W2MoS3Se3 (Cm), sheet, 1 layer; PET-OMat-S+D3(BJ) (machine-learned potential); cleavage energy E$_{cl}$: 0.5 J m-2
1T-TaSe$_{2}$, 2D form, thickness of 3 layers; optB88-vdW; cleavage energy E$_{cl}$: 0.5 J m-2
SnCuO$_{2}$ (P4mm), 2D form, 1 ML; PBE+D3(BJ) (remark: doubtful); cleavage energy E$_{cl}$: 0.4 J m-2
SnBiSbTe$_{4}$ (C2/m), 2D form, 1 ML; rev-vdW-DF2; cleavage energy E$_{cl}$: 0.3 J m-2
MoSeTe (R3m), 2D form, thickness of 4 layers; MACE-MPA-0+D3(BJ) (machine-learned potential); cleavage energy E$_{cl}$: 0.6 J m-2
Sn2TeS2Se (Cm), sheet, 1 layer; PBE+D3(BJ); cleavage energy E$_{cl}$: 0.4 J m-2
Hf$_{3}$SSe$_{2}$Te$_{3}$ (Cm), 2D form, 1 ML; PBE+D3(BJ); cleavage energy E$_{cl}$: 0.4 J m-2
3R-MoSSe (R3m), 2D form, thickness of 2 layers; PET-OMAD-S+D3(BJ) (machine-learned potential); cleavage energy E$_{cl}$: 0.9 J m-2
WS$_{2}$ (P6$_{3}$/mmc), 2D form, thickness of 3 layers; SevenNet-l3i5+D3(BJ) (machine-learned potential); cleavage energy E$_{cl}$: 0.6 J m-2
Sb$_{2}$SeTe$_{2}$ (R-3m), 2D form, thickness of 2 layers; LDA; cleavage energy E$_{cl}$: 0.4 J m-2
1T-SnS$_{2}$, 2D form, thickness of 3 layers; r²SCAN+D3(BJ); cleavage energy E$_{cl}$: 0.3 J m-2